Simulation summary

hexagonal MgPdSn in #189 / DFT-r2SCAN / cell volume (Z = 3) 170.0 Å³ / volume per atom 18.89 Å³
tetragonal Cu5PO4Te in #129 / r2SCAN+D4 / cell volume 284.8 Å³ / number of atoms in the cell 22
orthorhombic sodium orthotantalate in #62 / r2SCAN+rVV10 / cell volume (Z = 4) 417.9 Å³ / volume per atom 13.06 Å³
cubic Ba2TlSbO6 in #225 / PET-MAD-S 1.6 (machine-learned potential) / cell volume 598.4 Å³ / number of formula units Z 4
cubic Rh3Pt in #221 / WC / cell volume 55.97 Å³ / number of formula units Z 1 / volume per atom 13.99 Å³
rhombohedral Co2CrGaO6 in #146 / DFT-PBEsol / cell volume (hexagonal axes) 268.9 Å³ / number of atoms in the cell 30 / volume per atom 8.963 Å³
AsTaO4 in Pmn21 / DFT-PBEsol / cell volume (12 atoms) 152.5 Å³
γ-TiH in P42/mmc / DFT-PBEsol / cell volume 38.67 Å³ / number of atoms in the cell 4